Formula, Space group, Method, Result
Cu2NiTi3S8, R-3m, r2SCAN meta-GGA, Fermi-level DOS projected onto Cu 3d orbitals (per eV per Cu atom) 0.082; Fermi-level DOS projected onto Ni 3d orbitals (per eV per Ni atom) 0.050; Fermi-level DOS projected onto Ti 3d orbitals (per eV per Ti atom) 0.096; Fermi-level DOS projected onto S 3p orbitals (per eV per S atom) 0.062
Sn3Se, "Pmm2, orthorhombic", r2SCAN+rVV10, Fermi-level DOS projected onto Sn 5s orbitals (per eV per Sn atom) 0.076; Fermi-level DOS projected onto Sn 5p orbitals (per eV per Sn atom) 0.33; Fermi-level DOS projected onto Se 4p orbitals (per eV per Se atom) 0.13